DFT results

trigonal TiSSe (space group P3m1, no. 156) was studied in PBE+D3(BJ), where its unit cell volume equals 57.95 Å³ and its number of formula units Z equals 1. monoclinic LiAs₅O₁₂ (space group Cm, no. 8) was studied in r²SCANh, where its unit cell volume equals 391.0 Å³, its number of formula units Z equals 2 and its volume per atom equals 10.86 Å³. hexagonal lanthanum fluoride selenide (LaSeF) (space group P6₃/mmc, no. 194) was studied in DFT (r2SCAN), where its unit cell volume (6 atoms) equals 127.4 Å³. Within SevenNet-0 (machine-learned potential), tetragonal Fe₆GeSi (space group P4/mmm, no. 123) is found to have a unit cell volume of 93.90 Å³ and a number of formula units Z of 1. monoclinic Y₂Sc₂InN₅ (space group C2/m, no. 12) was studied in MACE-MPA-0 (machine-learned potential), where its unit cell volume (Z = 4) equals 522.5 Å³ and its volume per atom equals 13.06 Å³. tetragonal tungsten disilicide (space group I4/mmm, no. 139) was studied in DFT (PBEsol), where its unit cell volume equals 80.28 Å³ and its number of formula units Z equals 2. Within DFT (PBE), ZrVSi (space group P4/nmm) is found to have a unit cell volume (Z = 2) of 98.46 Å³. cubic TaMn₂Ge (space group Fm3̄m, no. 225) was studied in r²SCAN+rVV10, where its unit cell volume (Z = 4) equals 229.0 Å³. Within EAM (force field), cubic PtFeNi₆ (space group Fm3̄m, no. 225) is found to have a unit cell volume of 354.2 Å³ and a number of formula units Z of 4. Within DFT (r2SCAN), trigonal Ti₄Au₈N₃ (space group P3̄m1, no. 164) is found to have a unit cell volume of 214.9 Å³ and a number of atoms in the cell of 15. hexagonal Ca₂Au₃Ga₆ (space group P6̄2m, no. 189) was studied in DFT (r2SCAN), where its unit cell volume (Z = 1) equals 221.3 Å³. tetragonal Pt₅Cu (space group P4/mmm, no. 123) was studied in vdW-DF-cx, where its unit cell volume equals 87.47 Å³ and its number of atoms in the cell equals 6. Within LAK, tetragonal KSrSb (space group P4/nmm, no. 129) is found to have a unit cell volume of 268.2 Å³, a number of atoms in the cell of 6 and a volume per atom of 44.69 Å³. monoclinic Sc₂Au₂In₃ (space group C2/m, no. 12) was studied in DFT (PBEsol), where its unit cell volume (Z = 2) equals 298.0 Å³. Within r²SCAN+D3(BJ)-ATM, tetragonal Mg₂CdZnS₄ (space group P4̄2m, no. 111) is found to have a unit cell volume of 177.8 Å³ and a number of formula units Z of 1. tetragonal CaBiO₂I (space group I4mm, no. 107) was studied in MACE-MPA-0 (machine-learned potential), where its unit cell volume (Z = 2) equals 221.8 Å³. orthorhombic HgPb₂Sn₂Te₅ (space group Imm2, no. 44) was studied in HSE12, where its unit cell volume (Z = 2) equals 650.1 Å³. tetragonal YAuCuSi₂ (space group I4̄m2, no. 119) was studied in DFT (LDA), where its unit cell volume equals 162.9 Å³ and its number of atoms in the cell equals 10. Within DFT (r2SCAN), HfPbSi2O8 (space group P3) is found to have a unit cell volume of 250.7 Å³ and a number of formula units Z of 1. Within DFT (PBE), tetragonal MgHfN₂ (space group I4̄2d, no. 122) is found to have a unit cell volume (Z = 4) of 228.0 Å³. tetragonal trimanganese silicide (Mn₃Si) (space group I4/mmm, no. 139) was studied in DFT (r2SCAN), where its unit cell volume equals 96.24 Å³ and its number of atoms in the cell equals 8. tetragonal NdPd₂Ge₂ (space group I4/mmm, no. 139) was studied in DFT (PBEsol), where its unit cell volume equals 184.4 Å³ and its number of atoms in the cell equals 10. spinel zinc indate (space group Fd3̄m, no. 227) was studied in PET-OMAD-S (machine-learned potential), where its unit cell volume equals 711.9 Å³ and its number of atoms in the cell equals 56. monoclinic Bi₄Se₃SCl₄ (space group Pm, no. 6) was studied in vdW-DF-C09, where its unit cell volume equals 319.8 Å³ and its number of atoms in the cell equals 12.